DFT results

crystal  space group  system  functional  calculated band gap [eV]  experiment
VSi2  Cmcm  on the lattice of TiSi2  HSE  0.0  unstrained VSi2 (P6222): band gap 0 eV (a metal, no gap)
Ta11W  Cmmm  -  GGA-PBEsol  0.0  -